DFT results

Formula	Space group	Method	Best power factor with electrons, as a mean over directions, by a model fitted to full matrix elements [μW/(cm K²)]
Cd2S3Zn	Imm2, #44	a model fitted to full electron-phonon transport (PBEsol, on bands fitted to HSE06's)	4.0